Calculated properties

With r2SCAN meta-GGA, we obtain for Y2SiS (space group P4/mmm) (on the lattice of Y2SiSe) a density of states within about 0.2 eV of the Fermi level of 0.174 states/eV per atom and a mean Fermi velocity of 5.658 10⁵ m/s.
Calculations on HfZrSbP (space group R3m, no. 160) with DFT (PBEsol) yield a density of states within about 0.2 eV of the Fermi level of 0.123 states/eV per atom, a shear modulus (Hill average) of 75.46 GPa, a Young's modulus (Hill average) of 188.9 GPa, an elastic constant C11 of 197.6 GPa, an elastic constant C12 of 70.56 GPa and an elastic constant C13 of 100.2 GPa.
Calculations on the Mg-Zr-Fe compound MgZrFe4 (space group F-43m, no. 216) with DFT (PBEsol) yield a density of states within about 0.2 eV of the Fermi level of 0.746 states/eV per atom, a spin polarisation near the Fermi level of 15.64 % and a largest spin moment on one atom of 1.577 μB.
With r2SCAN+rVV10, we obtain for the Mn-Cu-In compound Mn6Cu2In (space group Immm, no. 71) (remark: not the ground state; doubtful) a density of states within about 0.2 eV of the Fermi level of 0.719 states/eV per atom.
With DFT (PBEsol), we obtain for the Ru-Ni-Pd compound Ru4Ni2Pd3 (space group Immm, no. 71) a density of states within about 0.2 eV of the Fermi level of 1.263 states/eV per atom.
With r2SCAN meta-GGA, we obtain for ZrTiPd2Cu2Al2 (space group P-4m2, no. 115) a density of states within about 0.2 eV of the Fermi level of 0.440 states/eV per atom.
With DFT (PBEsol), we obtain for the Co-Pd compound Co4Pd3 (space group C2/m, no. 12) (ferromagnetic) a density of states within about 0.2 eV of the Fermi level of 0.935 states/eV per atom, a spin polarisation near the Fermi level of -70.01 % and a largest spin moment on one atom of 1.804 μB.
Calculations on the (110) surface plane of Ti-Nb-V compound TiNbV (space group P4/nmm, no. 129) (6.7 Å thick film) with r2SCAN+rVV10 yield a density of states within about 0.2 eV of the Fermi level of 1.430 states/eV per atom.